Computed values

* SrCaPb2Te4 (P2/m), substitutional tin impurity at the lead site (SnPb) (site 1 of 2), 1 in 8: HSE06 calculated largest spacing between adjacent energy levels near the Fermi level 1.975 eV, calculated gap between the highest occupied and lowest unoccupied levels 1.975 eV
* NaScAs2O7 (C2), neutral arsenic vacancy defect (VAs), 33-atom cell: HSE06 calculated largest spacing between adjacent energy levels near the Fermi level 2.818 eV, calculated gap between the highest occupied and lowest unoccupied levels 2.818 eV, net spin magnetization integrated over the cell 1 μ_B, maximum spin magnetic moment on a single atom 0.378 μ_B
* NiPbF6 (R-3), Sn substituting for Pb, 1 in 4: HISS calculated largest spacing between adjacent energy levels near the Fermi level 4.900 eV, calculated gap between the highest occupied and lowest unoccupied levels 4.900 eV, net spin magnetization integrated over the cell 8 μ_B, maximum spin magnetic moment on a single atom 1.823 μ_B
* perovskite RbUO3, substitutional cesium impurity at the rubidium site (CsRb), 1 in 7: r2SCANh (remark: doubtful) calculated largest spacing between adjacent energy levels near the Fermi level 2.602 eV